- C6H6As2Cl4N2 [P-1]: r²SCAN+rVV10 calculated lowest direct bandgap 3.15 eV
- orthorhombic Ba<sub>4</sub>Mn<sub>3</sub>O<sub>10</sub> [Cmce, no. 64]: HSE calculated lowest direct bandgap 3.68 eV
- tetragonal ordered Mg<sub>0.5</sub>Cd<sub>0.5</sub>SiP<sub>2</sub> [I-4, no. 82]: GW (G0W0@r²SCAN) calculated lowest direct bandgap 2.31 eV, QP weight at the VBM 0.77, quasi-particle pole strength at the conduction band bottom 0.80, calculated band gap including spin-orbit coupling 2.30 eV, calculated min. direct gap (incl. SOC) 2.30 eV
- monoclinic Tl<sub>3</sub>Ce<sub>2</sub>NdS<sub>6</sub> [C2/m, no. 12]: HSE (remark: 4f levels left out) calculated lowest direct bandgap 2.74 eV
- orthorhombic Li<sub>2</sub>SiO<sub>3</sub> (lithium metasilicate) [Cmc2<sub>1</sub>, no. 36]: r²SCANh calculated lowest direct bandgap 7.35 eV
- tetragonal Ag<sub>2</sub>Se (silver selenide) [P4/nmm, no. 129]: HSE calculated lowest direct bandgap 2.10 eV, calculated band gap including spin-orbit coupling 0.86 eV; vs experiment: Ag2Se (orthorhombic, P212121): band gap 0.15 eV
- hexagonal BCl<sub>3</sub> (boron trichloride) [P6<sub>3</sub>/m, no. 176]: HSE calculated lowest direct bandgap 6.31 eV
- orthorhombic Ba<sub>2</sub>CaTe<sub>3</sub> [Fddd, no. 70]: r²SCAN+rVV10 calculated lowest direct bandgap 1.83 eV, calculated band gap including spin-orbit coupling 1.56 eV